Within r2SCAN+rVV10, Bi$_2$Ac [Cmcm, #63] is found to have a conventional cell volume (Z = 4) of 413.2 Å³. NaLiHSiB3O8 [P21/c] was studied in r2SCAN+rVV10, where its unit cell volume (60 atoms) equals 580.8 Å³. Within WC, Ni$_2$SSe [P$\bar{4}$m2, #115] is found to have a volume of the conventional unit cell of 67.68 Å³ and a number of formula units Z of 1. ZrCa$_4$N$_4$ [P$\bar{1}$, #2] was studied in hybrid DFT (HSE06), where its unit-cell volume (Z = 2) equals 304.7 Å³ and its volume per atom equals 16.93 Å³. SrRh₂SiGe [Cm] was studied in PET-MAD-S 1.6 (machine-learned potential), where its unit cell volume equals 560.5 Å³ and its number of atoms in the cell equals 30. Within rev-vdW-DF2, CdPSe$_3$ [R$\bar{3}$, #148] is found to have a cell volume (hexagonal axes) of 748.7 Å³ and a number of atoms in the cell of 30. Within PET-OMat-S (machine-learned potential), PdNiNa$_2$Cs$_2$Se$_4$ [Pmm2, #25] is found to have a volume of the unit cell (10 atoms) of 294.6 Å³. Pd$_4$Sc$_3$Y [P4/mmm, #123] was studied in SevenNet-0 (machine-learned potential), where its volume of the conventional unit cell equals 154.0 Å³ and its number of atoms in the cell equals 8. PtOF2 [Cmc21] was studied in r2SCAN+D4, where its unit cell volume (Z = 4) equals 190.6 Å³. Within r2SCAN+rVV10, NbCuCs$_2$Te$_4$ [Fddd, #70] is found to have a unit cell volume (Z = 8) of 2479 Å³. GaPbNb$_4$C$_2$ [P$\bar{6}$m2, #187] was studied in DFT-LDA, where its cell volume (8 atoms) equals 120.3 Å³. Within DFT-LDA, PtIr [R$\bar{3}$m, #166] is found to have a volume of the conventional unit cell (hexagonal axes, Z = 3) of 86.42 Å³. Within DFT (PBE), CuBC [P$\bar{6}$m2, #187] is found to have a cell volume V of 25.70 Å³ and a number of atoms in the cell of 3. TaMgN$_2$ [R$\bar{3}$m, #166] was studied in DFT (r2SCAN), where its unit cell volume (hexagonal axes, 12 atoms) equals 124.4 Å³ and its volume per atom equals 10.37 Å³. ZnCuS$_4$ [P2$_1$/c, #14] was studied in DFT (r2SCAN), where its cell volume V equals 202.1 Å³, its number of formula units Z equals 2 and its volume per atom equals 16.84 Å³. Within OFR2, VKN$_2$ [I4$_1$/amd, #141] is found to have a volume of the conventional unit cell of 276.7 Å³, a number of atoms in the cell of 16 and a volume per atom of 17.29 Å³.